[PET-OMat-S (machine-learned potential)] Pd₂B in Pnnm (remark: without LO-TO splitting): highest zone-center phonon frequency = 564 cm-1